When Ta6MoW4Ni in No. 44 is calculated with MACE-MPA-0 (machine-learned potential), the conventional cell volume is 400.6 Å³ and the number of atoms in the cell is 24. We ran DFT-PBEsol on Y6InSnC2 in No. 225 and found that its unit cell volume is 911.9 Å³ and its number of atoms in the cell is 40. We ran DFT-PBEsol on RuCuC5N6O in No. 107 and found that its unit cell volume is 583.1 Å³ and its number of formula units Z is 2. When YbPt2Si2 in No. 139 is calculated with DFT-r2SCAN, the cell volume (Z = 2) is 170.9 Å³. When CuSbSn in No. 129 is calculated with DFT-r2SCAN, the volume of the conventional unit cell (Z = 2) is 137.5 Å³. When Sn3Ge5 in P-43m is calculated with PET-OMat-S (machine-learned potential), the volume of the conventional unit cell is 227.8 Å³ and the number of formula units Z is 1. We ran SOGGA on Ag5SbS4 in No. 12 and found that its volume of the unit cell (Z = 2) is 377.3 Å³. When NaGdAu2Ge2 in No. 164 is calculated with DFT-PBE, the unit-cell volume is 130.4 Å³ and the number of atoms in the cell is 6. We ran DFT-r2SCAN on Rb2AuSn in No. 115 and found that its volume of the conventional unit cell (16 atoms) is 646.7 Å³ and its volume per atom is 40.42 Å³. When BeNi2Si in No. 123 is calculated with PET-OMat-S (machine-learned potential), the volume of the conventional unit cell is 40.14 Å³, the number of atoms in the cell is 4 and the volume per atom is 10.04 Å³. We ran DFT-PBEsol on Zr3Pt3Ge2Si in P-62m and found that its unit-cell volume is 149.0 Å³, its number of atoms in the cell is 9 and its volume per atom is 16.55 Å³. When K3Cu3P2 in No. 166 is calculated with r2SCAN+D4, the volume of the unit cell (hexagonal axes) is 545.0 Å³, the number of formula units Z is 3 and the volume per atom is 22.71 Å³. When Mg2PdNi in P4/mmm is calculated with DFT-r2SCAN, the unit-cell volume is 58.99 Å³, the number of atoms in the cell is 4 and the volume per atom is 14.75 Å³. When SrTa2O6 in C2/m is calculated with r2SCAN+rVV10, the unit cell volume (Z = 2) is 261.2 Å³. We ran DFT-r2SCAN on In4S4TeSe in No. 44 and found that its unit cell volume is 635.1 Å³ and its number of formula units Z is 2. We ran vdW-DF-cx on Sm(OH)S·2H2O in No. 8 and found that its unit-cell volume is 225.4 Å³ and its number of atoms in the cell is 20. When Sr2ZrTiO6 in No. 123 is calculated with rigid-ion Morse (force field), the unit cell volume is 132.1 Å³ and the number of formula units Z is 1. We ran DFT-r2SCAN on Ba2Ca6Pt in No. 225 and found that its unit cell volume (Z = 4) is 1572 Å³ and its volume per atom is 43.67 Å³. We ran PET-OMAD-S+D3(BJ) (machine-learned potential) on Hg2SeTe in R3m and found that its cell volume V (hexagonal axes) is 367.2 Å³ and its number of atoms in the cell is 12. When CSi4 in Cm is calculated with DFT-PBE, the cell volume V is 314.3 Å³ and the number of atoms in the cell is 20. When Ag2HgPbTe4 in No. 121 is calculated with SG4, the unit cell volume is 537.7 Å³ and the number of atoms in the cell is 16. We ran DFT-r2SCAN on RhCu2Al in No. 216 and found that its unit cell volume (Z = 4) is 201.3 Å³. We ran DFT-r2SCAN on CaZn2AsP in P2/m and found that its cell volume V is 199.0 Å³, its number of formula units Z is 2 and its volume per atom is 19.90 Å³. We ran MACE-MPA-0 (machine-learned potential) on ZrZn2Al in No. 123 and found that its cell volume V is 67.21 Å³, its number of atoms in the cell is 4 and its volume per atom is 16.80 Å³. When InGaB2N4 in No. 1 is calculated with DFT-PBEsol, the conventional cell volume is 219.7 Å³ and the number of atoms in the cell is 24. When RuV3O8 in No. 65 is calculated with DFT-PBE (remark: doubtful), the volume of the conventional unit cell (Z = 2) is 242.2 Å³ and the volume per atom is 10.09 Å³. When CaCdCu4O6 in Pmm2 is calculated with MACE-MPA-0 (machine-learned potential), the volume of the conventional unit cell (Z = 1) is 152.2 Å³. When CdSnS3 in No. 62 is calculated with DFT-PBEsol, the unit cell volume is 426.9 Å³ and the number of atoms in the cell is 20. We ran DFT-r2SCAN on InAu3O2 in No. 51 and found that its volume of the conventional unit cell (12 atoms) is 230.9 Å³. When ZnMoO4 in P2/c is calculated with r2SCANh, the unit cell volume is 130.0 Å³, the number of formula units Z is 2 and the volume per atom is 10.83 Å³. When Rb4Ag2H3I4F5 in No. 1 is calculated with r2SCAN+rVV10, the unit cell volume (Z = 1) is 439.2 Å³ and the volume per atom is 24.40 Å³. We ran PET-OMat-S (machine-learned potential) on AgSn3 in No. 166 and found that its conventional cell volume (hexagonal axes, 12 atoms) is 315.1 Å³.